DFT results

Task: estimate the r2SCAN+U shifted to the HSE06 gap result for SmFe3(BO3)4 in R32.
Answer: refractive index at long wavelengths 1.92, electronic permittivity 3.70, refractive index at 589 nm 1.98, birefringence at long wavelengths 0.079, birefringence at 589 nm 0.088 and Abbe number 23

Task: estimate the r2SCAN+U shifted to the HSE06 gap result for Cr2O(PO4) in C2/c.
Answer: refractive index at long wavelengths 1.94, electronic permittivity 3.76, refractive index at 589 nm 2.03, birefringence at long wavelengths 0.134, birefringence at 589 nm 0.244 and onset of direct absorption at 1 per μm 2.62 eV